Hf₃SiNb₂N₆ [P3̄m1] by TPSS → cell volume V 130.6 Å³, number of formula units Z 1
Cr3Hf2Ta3C8 [P2/m] by DFT (r2SCAN) (remark: doubtful) → conventional cell volume (16 atoms) 171.7 Å³